First-principles data

Bi2Te3 [C2]; rev-vdW-DF2; unit cell volume (Z = 2): 358.2 Å³
CaO6Ru2Sr [Imm2]; DFT-PBEsol; unit cell volume: 232.5 Å³; number of atoms in the cell: 20
Mg3Zr5 [I4/mmm]; DFT (r2SCAN); unit cell volume: 358.6 Å³; number of atoms in the cell: 16; volume per atom: 22.41 Å³
InSn [P63/mmc]; DFT-PBEsol; unit cell volume (4 atoms): 111.9 Å³; volume per atom: 27.97 Å³
Cu2Ag3Al4 [Fmm2]; DFT (r2SCAN); unit cell volume: 540.3 Å³; number of formula units Z: 4
Eu2I2Te [P-3m1]; r2SCAN+rVV10; unit cell volume (Z = 1): 199.7 Å³
Ag2CdS3SeSn [Cm]; r2SCAN+rVV10; unit cell volume (Z = 2): 399.2 Å³
Al3GaSb4 [P-43m]; r2SCAN+rVV10; unit cell volume: 232.2 Å³; number of formula units Z: 1
MoSTe [R3m]; DFT (LDA); unit cell volume (hexagonal axes): 180.1 Å³; number of formula units Z: 3
Ga3Mn2 [P-3m1]; DFT (r2SCAN); unit cell volume: 79.85 Å³; number of formula units Z: 1; volume per atom: 15.97 Å³
Cd3SeTe5Zn3 [P3m1]; DFT-PBEsol; unit cell volume: 360.1 Å³; number of formula units Z: 1; volume per atom: 30.01 Å³
O6RuSr2Ti [Fm-3m]; SCAN+rVV10; unit cell volume: 477.3 Å³; number of atoms in the cell: 40
As6O25Si4Sn [R3]; DFT (r2SCAN); unit cell volume (hexagonal axes): 1509 Å³; number of formula units Z: 3
PaHg3 [Fm-3m]; DFT (r2SCAN); unit cell volume (16 atoms): 380.6 Å³
Pb2TiZrO6 [P4/mmm]; SevenNet-l3i5 (machine-learned potential); unit cell volume (10 atoms): 137.0 Å³
BaHgS2 [Pmc21]; HSE06+D3; unit cell volume: 428.8 Å³; number of formula units Z: 4; volume per atom: 26.80 Å³